Calculated properties

Task: estimate the r2SCAN meta-GGA result for FeTaHf2 [P4/mmm].
Answer: average Hf Bader charge 1.05 e, average Ta Bader charge -0.78 e and average Fe Bader charge -1.33 e

Task: estimate the r2SCAN meta-GGA result for Li4ZnN6H12 [C2221].
Answer: average Li Bader charge 0.88 e, average Zn Bader charge 1.10 e, average N Bader charge -1.43 e and average H Bader charge 0.33 e

Task: estimate the r²SCAN+rVV10 result for InLi2RbBr6 [R-3].
Answer: average Rb Bader charge 0.87 e, average Li Bader charge 0.91 e, average In Bader charge 1.55 e and average Br Bader charge -0.71 e

Task: estimate the r2SCAN meta-GGA result for ThCu2Na2Se4 [C2/m].
Answer: average Na Bader charge 0.87 e, average Cu Bader charge 0.32 e, average Th Bader charge 2.17 e and average Se Bader charge -1.14 e

Q: What does r2SCAN meta-GGA give for Ni3Sc2Si5 [Cmc21]?
A: The average Sc Bader charge is 1.54 e, the average Ni Bader charge is -0.96 e and the average Si Bader charge is -0.04 e.

Q: What does r²SCAN+rVV10 give for GaY8P3Te4 [R-3m]?
A: The average Y Bader charge is 1.74 e, the average Ga Bader charge is -2.15 e, the average P Bader charge is -2.03 e and the average Te Bader charge is -1.41 e.

Task: estimate the r2SCAN meta-GGA result for Ga2Ag3Ca [P6/mmm].
Answer: average Ca Bader charge 1.44 e, average Ag Bader charge -0.46 e and average Ga Bader charge -0.02 e

Q: What does r2SCAN meta-GGA give for Pd8AsTe2 [C2/m]?
A: The average Pd Bader charge is -0.10 e, the average As Bader charge is 0.16 e and the average Te Bader charge is 0.30 e.

Q: What does r2SCAN meta-GGA give for PtPd3As2 [Cmc21]?
A: The average Pd Bader charge is -0.02 e, the average Pt Bader charge is -0.37 e and the average As Bader charge is 0.21 e.

Q: What does r2SCAN meta-GGA give for Mn2Pd3Pt7 [Fmmm]?
A: The average Mn Bader charge is 1.09 e, the average Pd Bader charge is -0.01 e and the average Pt Bader charge is -0.31 e.

Q: What does r2SCAN meta-GGA give for Sn2Pd4Sr3As2 [P-3m1]?
A: The average Sr Bader charge is 1.43 e, the average Pd Bader charge is -0.79 e, the average Sn Bader charge is 0.38 e and the average As Bader charge is -0.94 e.

Task: estimate the r2SCAN meta-GGA result for SnGaMg2La [I4mm].
Answer: average La Bader charge 1.41 e, average Mg Bader charge 1.43 e, average Ga Bader charge -2.18 e and average Sn Bader charge -2.09 e

Task: estimate the r2SCAN meta-GGA result for PdSc2 [Fd-3m].
Answer: average Sc Bader charge 1.28 e and average Pd Bader charge -2.23 e

Task: estimate the r2SCAN meta-GGA result for NbSi [Pnma].
Answer: average Nb Bader charge 0.93 e and average Si Bader charge -0.93 e

Task: estimate the r2SCAN meta-GGA result for cubic antiperovskite Mg3AsN.
Answer: average Mg Bader charge 1.67 e, average As Bader charge -2.46 e and average N Bader charge -2.55 e

Q: What does r2SCAN meta-GGA give for ordered Cd0.5Zn0.5O [P3m1]?
A: The average Cd Bader charge is 1.26 e, the average Zn Bader charge is 1.25 e and the average O Bader charge is -1.26 e.